r²SCAN+rVV10 run on LiNa₂IBr₆ (space group P1) finished: cell volume (Z = 1) = 311.3 Å³
PET-MAD-S 1.6 (machine-learned potential) run on K5HCl4 (space group R-3m) finished: volume of the unit cell (hexagonal axes, 30 atoms) = 888.2 Å³
HSE06 run on Bi₂Si₃O₉ (space group P6₃/m) finished: conventional cell volume (Z = 2) = 393.4 Å³
r2SCAN run on Ni₂Li₃N₂ (space group Pmm2) finished: unit cell volume = 84.21 Å³, number of formula units Z = 1, volume per atom = 12.03 Å³
OFR2 run on L10 IrTi finished: unit-cell volume = 29.42 Å³, number of atoms in the cell = 2, volume per atom = 14.71 Å³
SevenNet-l3i5 (machine-learned potential) run on Ni₂PdFeMn₂ (space group P4mm) finished: cell volume V (6 atoms) = 78.97 Å³
MACE-MPA-0 (machine-learned potential) run on FeMn₂Ge (space group P4/mmm) finished: unit cell volume (Z = 1) = 48.87 Å³
r²SCAN+rVV10 run on SnPd₄ (space group Cmmm) finished: unit cell volume = 171.5 Å³, number of atoms in the cell = 10, volume per atom = 17.15 Å³
optB88-vdW run on Ni₂LiP₂ (space group I4/mmm) finished: cell volume V (10 atoms) = 131.8 Å³
BLYP run on AlGa₂YN₄ (space group Cmm2) finished: unit cell volume (Z = 4) = 432.4 Å³, volume per atom = 13.51 Å³
r2SCAN run on AgBiSe₂ (space group P-42₁m) finished: cell volume (8 atoms) = 215.7 Å³
PET-OMat-S (machine-learned potential) run on Ti3Hf5C4 (space group P3m1) finished: conventional cell volume = 179.4 Å³, number of formula units Z = 1